Computed values

compound  symmetry  functional  result
Bi₂Nb₃Se₆  P6₃/mcm, #193  r²SCAN+rVV10  magnitude of e²qQ/h at the Nb site 43.4 MHz; highest zero-field quadrupole resonance frequency of the Nb nuclei 7.20 MHz
Co2PdPt  Cmmm  r²SCAN  magnitude of e²qQ/h at the Pd site 43.8 MHz; highest zero-field quadrupole resonance frequency of the Pd nuclei 12.0 MHz
BaRuGe₂  P2₁/m, #11  r²SCAN  magnitude of e²qQ/h at the Ru site 18.7 MHz; highest zero-field quadrupole resonance frequency of the Ru nuclei 5.32 MHz
BaN₂  I4/mmm, #139  r²SCAN  magnitude of e²qQ/h at the N site 0.454 MHz; highest zero-field quadrupole resonance frequency of the N nuclei 0.341 MHz
Bi₂Cu₂HfO₄S₂  I4/mmm, #139  r²SCAN  magnitude of e²qQ/h at the Cu site 4.95 MHz; highest zero-field quadrupole resonance frequency of the Cu nuclei 2.48 MHz; zz component of the Hf electric-field-gradient tensor in its principal axis system 3.28 ×10²¹ V/m²; EFG asymmetry parameter η at the Hf site 0.00; magnitude of e²qQ/h at the Hf site 267 MHz; highest zero-field quadrupole resonance frequency of the Hf nuclei 57.2 MHz
SrPdAl  P4/nmm  r²SCAN  magnitude of e²qQ/h at the Al site 1.92 MHz; highest zero-field quadrupole resonance frequency of the Al nuclei 0.576 MHz
C₂₆H₃₆MnN₂O₁₄  P-1, #2  r²SCAN+rVV10  magnitude of e²qQ/h at the Mn site 22.9 MHz; highest zero-field quadrupole resonance frequency of the Mn nuclei 6.32 MHz
VW6Mo  Cmmm  r²SCAN  magnitude of e²qQ/h at the Mo site 0.144 MHz; highest zero-field quadrupole resonance frequency of the Mo nuclei 0.042 MHz
KNa2ScI6  R3  r²SCAN+rVV10  magnitude of e²qQ/h at the Sc site 0.827 MHz; highest zero-field quadrupole resonance frequency of the Sc nuclei 0.177 MHz
C7H7IN2O  C2/c  r²SCAN+rVV10  magnitude of e²qQ/h at the I site 1769 MHz; highest zero-field quadrupole resonance frequency of the I nuclei 530 MHz
NiIrCu₂  C2/m, #12  r²SCAN  magnitude of e²qQ/h at the Cu site 8.03 MHz; highest zero-field quadrupole resonance frequency of the Cu nuclei 4.42 MHz
IrInGa₂  Cmcm, #63  r²SCAN  magnitude of e²qQ/h at the Ga site 22.9 MHz; highest zero-field quadrupole resonance frequency of the Ga nuclei 12.8 MHz
RbNaZrS3  C2/c  r²SCAN+rVV10  magnitude of e²qQ/h at the Na site 0.727 MHz; highest zero-field quadrupole resonance frequency of the Na nuclei 0.389 MHz; zz component of the Zr electric-field-gradient tensor in its principal axis system -2.70 ×10²¹ V/m²; EFG asymmetry parameter η at the Zr site 0.97; magnitude of e²qQ/h at the Zr site 11.5 MHz; highest zero-field quadrupole resonance frequency of the Zr nuclei 3.06 MHz
GeS₂  Ibam, #72  r²SCAN+rVV10  magnitude of e²qQ/h at the S site 29.0 MHz; highest zero-field quadrupole resonance frequency of the S nuclei 15.3 MHz
CsCoAmS₃  Cmcm, #63  r²SCAN+rVV10  magnitude of e²qQ/h at the Co site 32.1 MHz; highest zero-field quadrupole resonance frequency of the Co nuclei 6.31 MHz
C₁₅H₁₁IO₂S  P-1, #2  r²SCAN+rVV10  magnitude of e²qQ/h at the I site 1804 MHz; highest zero-field quadrupole resonance frequency of the I nuclei 541 MHz